Simulation summary

1. tetragonal Ba2Mg4ZnGa3 [#115]: DFT (r2SCAN) E above hull 74 meV per atom, E_coh 2.35 eV/atom, electronic DOS g(EF) 0.68 per eV per atom, Sommerfeld parameter γ from the bare DOS at EF 15.9 mJ/(mol K²), density ρ 4.10 g cm⁻³
2. orthorhombic La3ZnSi2 [#62]: DFT (r2SCAN) E above hull 22 meV per atom, E_coh 4.43 eV/atom, electronic DOS g(EF) 0.47 per eV per atom, Sommerfeld parameter γ from the bare DOS at EF 6.66 mJ/(mol K²), density ρ 5.59 g cm⁻³
3. rhombohedral BaAg6Cl12 [#148]: r²SCAN+rVV10 E above hull 27 meV per atom, E_coh 2.92 eV/atom, electronic DOS g(EF) 0.65 per eV per atom, Sommerfeld parameter γ from the bare DOS at EF 29.1 mJ/(mol K²), density ρ 4.47 g cm⁻³
4. monoclinic MgRh2 [#8]: DFT (r2SCAN) E above hull 79 meV per atom, E_coh 4.45 eV/atom, electronic DOS g(EF) 0.81 per eV per atom, Sommerfeld parameter γ from the bare DOS at EF 5.73 mJ/(mol K²), density ρ 8.80 g cm⁻³
5. rhombohedral LaScNi2 [#166]: DFT (r2SCAN) E above hull 112 meV per atom, E_coh 4.58 eV/atom, electronic DOS g(EF) 0.79 per eV per atom, Sommerfeld parameter γ from the bare DOS at EF 7.48 mJ/(mol K²), density ρ 6.23 g cm⁻³
6. monoclinic La6Ir3Cu [#11]: DFT (r2SCAN) E above hull 28 meV per atom, E_coh 5.49 eV/atom, electronic DOS g(EF) 0.62 per eV per atom, Sommerfeld parameter γ from the bare DOS at EF 14.5 mJ/(mol K²), density ρ 8.24 g cm⁻³, heat of formation with spin-orbit effects included -0.576 eV/atom
7. Fe4Ni7Pd [P-1]: DFT (r2SCAN) E above hull 80 meV per atom, E_coh 4.66 eV/atom, electronic DOS g(EF) 0.72 per eV per atom, Sommerfeld parameter γ from the bare DOS at EF 20.5 mJ/(mol K²), density ρ 8.97 g cm⁻³
8. cubic Cs4KHg3F12 [#229]: DFT (r2SCAN) E above hull 0.0 meV per atom, E_coh 3.07 eV/atom, electronic DOS g(EF) 0.30 per eV per atom, Sommerfeld parameter γ from the bare DOS at EF 14.0 mJ/(mol K²), density ρ 5.84 g cm⁻³, heat of formation with spin-orbit effects included -2.296 eV/atom
9. orthorhombic YZrPt2 [#38]: DFT (r2SCAN) E above hull 55 meV per atom, E_coh 6.52 eV/atom, electronic DOS g(EF) 0.68 per eV per atom, Sommerfeld parameter γ from the bare DOS at EF 6.44 mJ/(mol K²), density ρ 11.58 g cm⁻³, heat of formation with spin-orbit effects included -1.205 eV/atom
10. rhombohedral SrCaIrZn [#160]: r²SCAN+rVV10 E above hull 56 meV per atom, E_coh 3.67 eV/atom, electronic DOS g(EF) 0.77 per eV per atom, Sommerfeld parameter γ from the bare DOS at EF 7.24 mJ/(mol K²), density ρ 5.37 g cm⁻³, heat of formation with spin-orbit effects included -0.290 eV/atom
11. orthorhombic Ca2Zn3Ga5 [#72]: DFT (r2SCAN) E above hull 8 meV per atom, E_coh 2.69 eV/atom, electronic DOS g(EF) 0.27 per eV per atom, Sommerfeld parameter γ from the bare DOS at EF 6.3 mJ/(mol K²), density ρ 5.50 g cm⁻³
12. monoclinic Ti3NbC [#12]: DFT (r2SCAN) E above hull 98 meV per atom, E_coh 5.97 eV/atom, electronic DOS g(EF) 0.82 per eV per atom, Sommerfeld parameter γ from the bare DOS at EF 9.65 mJ/(mol K²), density ρ 5.53 g cm⁻³
13. tetragonal Pd4AgAl [#123]: DFT (r2SCAN) E above hull 34 meV per atom, E_coh 4.24 eV/atom, electronic DOS g(EF) 0.41 per eV per atom, Sommerfeld parameter γ from the bare DOS at EF 5.76 mJ/(mol K²), density ρ 10.36 g cm⁻³
14. TaNb3In [C2/m]: DFT (r2SCAN) E above hull 57 meV per atom, E_coh 5.94 eV/atom, electronic DOS g(EF) 0.99 per eV per atom, Sommerfeld parameter γ from the bare DOS at EF 11.65 mJ/(mol K²), density ρ 10.18 g cm⁻³, heat of formation with spin-orbit effects included -0.016 eV/atom
15. hexagonal Zr3Rh2AuAl3 [#189]: DFT (r2SCAN) E above hull 43 meV per atom, E_coh 5.51 eV/atom, electronic DOS g(EF) 0.23 per eV per atom, Sommerfeld parameter γ from the bare DOS at EF 4.95 mJ/(mol K²), density ρ 7.92 g cm⁻³, heat of formation with spin-orbit effects included -0.842 eV/atom
16. tetragonal Ti2NbRh3 [#123]: DFT (r2SCAN) E above hull 32 meV per atom, E_coh 6.05 eV/atom, electronic DOS g(EF) 1.03 per eV per atom, Sommerfeld parameter γ from the bare DOS at EF 14.58 mJ/(mol K²), density ρ 9.16 g cm⁻³
17. monoclinic Ag2Sn [#12]: DFT (r2SCAN) E above hull 87 meV per atom, E_coh 2.91 eV/atom, electronic DOS g(EF) 0.30 per eV per atom, Sommerfeld parameter γ from the bare DOS at EF 2.13 mJ/(mol K²), density ρ 9.32 g cm⁻³, heat of formation with spin-orbit effects included 0.090 eV/atom
18. Cu3TiTe2S2 [Cmm2]: DFT (r2SCAN) E above hull 62 meV per atom, E_coh 3.93 eV/atom, electronic DOS g(EF) 0.49 per eV per atom, Sommerfeld parameter γ from the bare DOS at EF 9.28 mJ/(mol K²), density ρ 5.08 g cm⁻³, heat of formation with spin-orbit effects included -0.579 eV/atom
19. tetragonal BaZn2In2 [#139]: DFT (r2SCAN) E above hull 68 meV per atom, E_coh 2.33 eV/atom, electronic DOS g(EF) 0.40 per eV per atom, Sommerfeld parameter γ from the bare DOS at EF 4.75 mJ/(mol K²), density ρ 6.39 g cm⁻³
20. Sr2Pt3Si [Pmm2]: DFT (r2SCAN) E above hull 105 meV per atom, E_coh 5.13 eV/atom, electronic DOS g(EF) 0.39 per eV per atom, Sommerfeld parameter γ from the bare DOS at EF 5.58 mJ/(mol K²), density ρ 9.33 g cm⁻³, heat of formation with spin-orbit effects included -0.879 eV/atom
21. Co2MnSe6 [C2/m]: r²SCAN+rVV10 E above hull 58 meV per atom, E_coh 3.71 eV/atom, electronic DOS g(EF) 0.38 per eV per atom, Sommerfeld parameter γ from the bare DOS at EF 8.01 mJ/(mol K²), density ρ 6.16 g cm⁻³
22. orthorhombic Mg5Cu6Zn [#71]: DFT (r2SCAN) E above hull 73 meV per atom, E_coh 2.85 eV/atom, electronic DOS g(EF) 0.26 per eV per atom, Sommerfeld parameter γ from the bare DOS at EF 7.3 mJ/(mol K²), density ρ 5.35 g cm⁻³
23. CaZn9Al2 [I41/amd]: DFT (r2SCAN) E above hull 39 meV per atom, E_coh 2.03 eV/atom, electronic DOS g(EF) 0.27 per eV per atom, Sommerfeld parameter γ from the bare DOS at EF 7.6 mJ/(mol K²), density ρ 5.89 g cm⁻³
24. hexagonal Tl5Mn3Cl12 [#189]: r²SCAN+U+rVV10 E above hull 48 meV per atom, electronic DOS g(EF) 0.33 per eV per atom, Sommerfeld parameter γ from the bare DOS at EF 15.8 mJ/(mol K²), density ρ 5.08 g cm⁻³, heat of formation with spin-orbit effects included -1.289 eV/atom